compound, space group, method, result
orthorhombic ZrPdGe, No. 62, PBEsol+DMFT, Sommerfeld constant 0.381 mJ/(mol K²)
tetragonal Ni₄N₃, No. 139, PBEsol+DMFT, Sommerfeld constant 14.287 mJ/(mol K²)
trigonal LiAlP₂S₆, No. 163, "r²SCAN+rVV10, quasi-harmonic to first order, at constant pressure, with the electrons' part, if any", r2SCAN isobaric heat capacity at 300 K 210 J/(mol K)
monoclinic FeRhF, No. 10, r2SCAN, energy above hull (E_hull) 408 meV per atom; E_coh 4.52 eV per atom; N(E_F) 0.51 per eV per atom; γ_bare 3.57 mJ/(mol K²); mass density 7.99 g/cm^3
cubic Sc₂IrCu, No. 225, PBEsol, minimum optical phonon frequency ω_min at the Γ point (imaginary modes negative) 106.3 cm-1; orientation-averaged linear thermal expansion coefficient α_L(300 K) 10.57 10⁻⁶/K; Grüneisen constant γ at 300 K 1.803; C_p(300 K) 97.44 J/(mol K); entropy at 298.15 K 141.76 J/(mol K)
hexagonal Sm₂Zn₆Ge₃, No. 189, r2SCAN, energy above hull (E_hull) 0.0 meV per atom; N(E_F) 0.13 per eV per atom; γ_bare 3.4 mJ/(mol K²); mass density 7.56 g/cm^3
Chevrel-phase Mo₃S₄, -, r2SCAN, vib. entropy (50 K) 11.9 J/(mol K); vib. entropy (100 K) 44.8 J/(mol K); vib. entropy (200 K) 117.6 J/(mol K); vib. entropy (298 K) 175.0 J/(mol K); vib. entropy (600 K) 288.4 J/(mol K); vib. entropy (1000 K) 375.9 J/(mol K)
orthorhombic Fe₂Ni, No. 71, r2SCAN, energy above hull (E_hull) 38 meV per atom; E_coh 4.70 eV per atom; N(E_F) 0.53 per eV per atom; γ_bare 3.72 mJ/(mol K²); mass density 8.16 g/cm^3